Formula & Theory & Remark & Minimum thermal conductivity κ_min at room temperature from the Cahill model [W/mK] & Cahill–Pohl κ_min in the high-temperature limit [W/mK] & Longitudinal sound velocity vl [km/s] & Transverse sound speed cT [km/s] \\
\hline
amorphous Sn–Si–Zn–O (22.5 at.% Sn, 9.2 at.% Si, 2.4 at.% Zn and 65.9 at.% O) & r2SCAN+rVV10 & a learned potential made the glass & 0.92 & 1.0 & 4.93 & 2.61 \\
amorphous Hf76La14Al10 oxide & r2SCAN+rVV10 & a learned potential made the glass & 0.91 & 1.0 & 4.85 & 2.53 \\
amorphous Al–Si–O (36.2 at.% Al, 3.1 at.% Si and 60.6 at.% O) & r2SCAN+rVV10 & a learned potential made the glass & 1.5 & 2.0 & 8.02 & 4.50 \\
amorphous Zr–Hf–Si–O (22.3 at.% Zr, 8.3 at.% Hf, 2.7 at.% Si and 66.7 at.% O) & r2SCAN+rVV10 & a learned potential made the glass & 1.0 & 1.2 & 5.62 & 2.90 \\